First-principles data

crystal  theory  unit-cell volume [Å³]  number of atoms in the cell
6H-SiC  SevenNet-0+D3(BJ) (machine-learned potential)  123.2  12